{"formula": "Sc4Ni3Cu", "sg": "P4/mmm", "xc": "r2SCAN", "bulk modulus [GPa]": 111}
{"formula": "As2FeO8Y", "sg": "I-4m2", "xc": "r2SCAN+U", "magnetic moment per atom [μ_B/atom]": 0.00}
{"formula": "Zr2PdNiGe4", "sg": "Pm", "xc": "PBEsol", "electronic DOS in a window of about ±0.4 eV centered on the Fermi energy [states/eV per atom]": 0.363}
{"formula": "Pd6ScTi", "sg": "P4/mmm", "case": "gold on the palladium site (Au_Pd) (next to 8 Pd and 4 Ti), 1/24 substitution", "xc": "rev-vdW-DF2", "remark": "doubtful: it includes the strain energy of another functional's geometry", "ΔE_sub [eV]": -0.07}